DFT results

r²SCAN gives La4Fe (space group Fdd2) a hull distance of 147 meV per atom, an energy of cohesion of 3.93 eV atom⁻¹, a N(E_F) of 0.90 per eV per atom, a γ_bare of 10.65 mJ/(mol K²) and a mass density of 5.88 g/cm^3.
r²SCAN gives Y2PdZn (space group P4/mmm) a hull distance of 19 meV per atom, an energy of cohesion of 4.09 eV atom⁻¹, a N(E_F) of 0.61 per eV per atom, a γ_bare of 5.80 mJ/(mol K²) and a mass density of 6.62 g/cm^3.
r2SCAN+rVV10 predicts that LiRaPo2 (space group P4/nmm) has a hull distance of 23 meV per atom, an energy of cohesion of 3.28 eV atom⁻¹, a N(E_F) of 0.12 per eV per atom, a γ_bare of 1.12 mJ/(mol K²), a mass density of 7.61 g/cm^3 and a formation enthalpy with spin-orbit coupling of -1.162 eV atom⁻¹.
PET-OMAD, anharmonic (SCPH), at 300 K, on a structure that the potential relaxed and DFT didn't gives Ca4Ta6O19 (space group I23) (temperature: 300) a volume at 300 K from SCPH with a machine-learned potential of 13.66 Å3/atom and a lattice vibrational entropy at T = 300 K (SCPH, ML force field) of 612 J/(mol K).